{"compound": "KInS2", "space_group": "Pna21", "method": "DFT (r2SCAN)", "volume of the conventional unit cell (16 atoms) [Å³]": 457.3}
{"compound": "tetragonal Hf4ZrMnSb2", "space_group": "I4/mcm", "method": "DFT (r2SCAN)", "volume of the conventional unit cell [Å³]": 666.6, "number of atoms in the cell": 32, "volume per atom [Å³]": 20.83}
{"compound": "trigonal SnSi2CGe2", "space_group": "P3m1", "method": "SevenNet-0 (machine-learned potential)", "volume of the conventional unit cell (6 atoms) [Å³]": 118.9}
{"compound": "Zn2CuAl3", "space_group": "P-3m1", "method": "hybrid DFT (HSE06)", "volume of the conventional unit cell (6 atoms) [Å³]": 91.97}
{"compound": "monoclinic ZrCrTa2C4", "space_group": "C2/m", "method": "DFT (r2SCAN)", "volume of the conventional unit cell (16 atoms) [Å³]": 179.7}
{"compound": "monoclinic Ge2CSn3Si2", "space_group": "Cm", "method": "DFT (PBEsol)", "volume of the conventional unit cell [Å³]": 359.1, "number of atoms in the cell": 16, "volume per atom [Å³]": 22.44}
{"compound": "tetragonal Ba3Fe2Sc2Ge2O5", "space_group": "I4/mmm", "method": "DFT (r2SCAN)", "volume of the conventional unit cell [Å³]": 498.1, "number of atoms in the cell": 28}
{"compound": "AlN", "method": "DFT (r2SCAN)", "volume of the conventional unit cell [Å³]": 41.60, "number of formula units Z": 2}
{"compound": "beta-GaS", "space_group": "P63/mmc", "method": "r2SCAN0", "volume of the conventional unit cell (Z = 4) [Å³]": 179.2, "volume per atom [Å³]": 22.40}
{"compound": "In6BSb7", "space_group": "R3", "method": "DFT (r2SCAN)", "volume of the conventional unit cell (hexagonal axes) [Å³]": 1346, "number of formula units Z": 3}
{"compound": "tetragonal Y3Co2Zn", "space_group": "P4/mmm", "method": "PET-OMat-S (machine-learned potential)", "volume of the conventional unit cell [Å³]": 121.0, "number of formula units Z": 1}
{"compound": "YTaN2", "space_group": "P63/mmc", "method": "DFT (r2SCAN)", "volume of the conventional unit cell (8 atoms) [Å³]": 96.40, "volume per atom [Å³]": 12.05}
{"compound": "rhombohedral SrCa3Pb6Ga2", "space_group": "R3m", "method": "vdW-DF", "volume of the conventional unit cell (hexagonal axes) [Å³]": 1190, "number of formula units Z": 3}
{"compound": "orthorhombic HfNiSi3", "space_group": "Cmmm", "method": "hybrid DFT (HSE06)", "volume of the conventional unit cell (Z = 4) [Å³]": 292.9}
{"compound": "cubic MgO2", "space_group": "Pa-3", "method": "r2SCAN+rVV10", "volume of the conventional unit cell (Z = 4) [Å³]": 111.5, "volume per atom [Å³]": 9.293}
{"compound": "monoclinic PbWO5", "space_group": "Pm", "method": "PET-MAD-S 1.6 (machine-learned potential)", "volume of the conventional unit cell (Z = 1) [Å³]": 96.63}
{"compound": "tetragonal Mg4PdCu", "space_group": "I422", "method": "DFT (r2SCAN)", "volume of the conventional unit cell [Å³]": 218.3, "number of atoms in the cell": 12, "volume per atom [Å³]": 18.19}
{"compound": "tetragonal TbTiSi", "space_group": "P4/nmm", "method": "MACE-MPA-0 (machine-learned potential)", "volume of the conventional unit cell [Å³]": 121.3, "number of atoms in the cell": 6}
{"compound": "Ti2Co3Al3", "space_group": "R3m", "method": "EAM (force field)", "volume of the conventional unit cell (hexagonal axes) [Å³]": 358.0, "number of atoms in the cell": 24}
{"compound": "orthorhombic SrZrN2", "space_group": "Imma", "method": "DFT (r2SCAN)", "volume of the conventional unit cell [Å³]": 467.1, "number of atoms in the cell": 32}
{"compound": "tetragonal Ag5PO4Se", "space_group": "P4/nmm", "method": "DFT (r2SCAN)", "volume of the conventional unit cell (22 atoms) [Å³]": 343.7, "volume per atom [Å³]": 15.62}
{"compound": "tetragonal BaLa2MnO5", "space_group": "P4/mbm", "method": "DFT (r2SCAN)", "volume of the conventional unit cell (Z = 2) [Å³]": 275.9}
{"compound": "monoclinic Sc2V3O8", "space_group": "C2/m", "method": "hybrid DFT (HSE06)", "volume of the conventional unit cell (Z = 2) [Å³]": 281.8, "volume per atom [Å³]": 10.84}
{"compound": "tetragonal EuGeN", "space_group": "P4/nmm", "method": "DFT (r2SCAN)", "volume of the conventional unit cell (6 atoms) [Å³]": 103.1}
{"compound": "cubic Cs2AgYCl6", "space_group": "Fm-3m", "method": "DFT (PBEsol)", "volume of the conventional unit cell [Å³]": 1180, "number of formula units Z": 4, "volume per atom [Å³]": 29.49}
{"compound": "hexagonal Pt3Al2", "space_group": "P63/mmc", "method": "DFT (PBEsol)", "volume of the conventional unit cell [Å³]": 325.7, "number of formula units Z": 4}
{"compound": "Cu2CdGeS4", "space_group": "I-42m", "method": "DFT (PBEsol)", "volume of the conventional unit cell [Å³]": 311.4, "number of formula units Z": 2}
{"compound": "monoclinic Ca2La3Ge5", "space_group": "P21/c", "method": "DFT (r2SCAN)", "volume of the conventional unit cell (40 atoms) [Å³]": 1056}
{"compound": "Tl2PbI2Cl2", "space_group": "Cm", "method": "DFT (PBEsol)", "volume of the conventional unit cell [Å³]": 533.5, "number of atoms in the cell": 14}
{"compound": "Sr2Ru2O7", "space_group": "Cmc21", "method": "DFT (r2SCAN)", "volume of the conventional unit cell (Z = 4) [Å³]": 566.3, "volume per atom [Å³]": 12.87}
{"compound": "orthorhombic B5N4P", "space_group": "Imm2", "method": "DFT (PBEsol)", "volume of the conventional unit cell (Z = 2) [Å³]": 138.1, "volume per atom [Å³]": 6.905}
{"compound": "hexagonal LiCaBi", "space_group": "P63/mmc", "method": "DFT (r2SCAN)", "volume of the conventional unit cell [Å³]": 156.8, "number of formula units Z": 2}